Simulation summary

| compound | space group | theory | centre of the most intense infrared absorption band [1/cm] | intensity of the strongest infrared line [km/mol] | total IR intensity [km/mol] | frequency of the highest polar LO mode [1/cm] |
|---|---|---|---|---|---|---|
| CoSr$_2$LiN$_2$ | P4$_2$/mnm, no. 136 | r2SCAN and HSE06 | 653 | 1733 | 4042 | 715 |
| LaMgMnSnO6 | Pc | r2SCAN+U and HSE06 | 424 | 954 | 8599 | 756 |
| indium monosulfide | R3m, no. 160 | r2SCAN | 127 | 486 | 1199 | 283 |
| lanthanum zinc pentaborate | P2$_1$/c, no. 14 | r2SCAN | 884 | 1490 | 15883 | 1466 |
| Y$_2$CaTe$_4$ | P2/m, no. 10 | r2SCAN+rVV10 and r2SCAN | 172 | 434 | 2062 | 220 |
| BeTe | F-43m | r2SCAN | 456 | 724 | 724 | 497 |
| CdSiSb$_2$ | I$\bar{4}$2d, no. 122 | r2SCAN+rVV10 and r2SCAN | 338 | 135 | 341 | 341 |
| Hg$_2$Mg$_3$Se$_5$ | I$\bar{4}$m2, no. 119 | r2SCAN+rVV10 and r2SCAN | 284 | 745 | 2614 | 329 |
| BaCeN2 | P63/mmc | r2SCAN | 186 | 5118 | 7651 | 469 |
| Rb2MnTe2 | Ibam | r2SCAN+rVV10 and HSE06 | 175 | 159 | 396 | 201 |
| Ga$_2$CaBa$_2$P$_4$ | C2/m, no. 12 | r2SCAN+rVV10 and r2SCAN | 234 | 1548 | 5048 | 379 |
| aeschynite-type WCrYO$_6$ | - | r2SCAN+U and HSE06 | 608 | 1490 | 11173 | 895 |
| LaYCu2O2S2 | P4mm | r2SCAN | 346 | 2525 | 5422 | 578 |
| Mg3N2 | R-3c | r2SCAN | 477 | 1408 | 4310 | 684 |
| Mo$_2$YSbO$_9$ | C2/c, no. 15 | r2SCAN | 897 | 1745 | 11439 | 996 |
| Zn$_2$SiTe$_4$ | I$\bar{4}$2m, no. 121 | r2SCAN+rVV10 and r2SCAN | 356 | 437 | 1225 | 366 |